DFT results

Within r2SCAN+SOC, Zr3AlS in Cmcm is found to have a unit cell volume of 403.4 Å³, a number of atoms in the cell of 20 and a volume per atom of 20.17 Å³.
AgMg2AlO4 in I-42m was studied in r2SCAN+rVV10, where its unit cell volume (Z = 2) equals 193.2 Å³.
Within r²SCAN, In5Al2N3P4 in R3m is found to have a unit cell volume (hexagonal axes) of 824.8 Å³ and a number of formula units Z of 3.
AuPd2InSn2 in P-3m1 was studied in PET-MAD-S 1.6 (machine-learned potential), where its unit cell volume equals 120.1 Å³ and its number of atoms in the cell equals 6.
Ti2CoPd2Si4 in P-3m1 was studied in LDA, where its unit cell volume (9 atoms) equals 134.4 Å³ and its volume per atom equals 14.93 Å³.
Within PBEsol, Rb2Au2Se3S in Amm2 is found to have a unit cell volume (16 atoms) of 451.6 Å³ and a volume per atom of 28.23 Å³.
Cs2KAt3 in P-3m1 was studied in TM, where its unit cell volume (6 atoms) equals 330.2 Å³ and its volume per atom equals 55.03 Å³.
Mn2VO4 in C2/c was studied in r²SCAN, where its unit cell volume (Z = 4) equals 307.7 Å³ and its volume per atom equals 10.99 Å³.
Within PBEsol, AlNbO4 in Pbcn is found to have a unit cell volume (24 atoms) of 240.5 Å³ and a volume per atom of 10.02 Å³.
Within PET-OMat-S+D3(BJ) (machine-learned potential), PbSnBr6 in R3 is found to have a unit cell volume (hexagonal axes, 24 atoms) of 817.7 Å³ and a volume per atom of 34.07 Å³.
Within r2SCAN+rVV10, Ba2MgCdAu4Zn4 in C2/m is found to have a unit cell volume of 532.9 Å³, a number of formula units Z of 2 and a volume per atom of 22.20 Å³.
PtHg2 in P4/mmm was studied in HSE06, where its unit cell volume equals 66.96 Å³ and its number of atoms in the cell equals 3.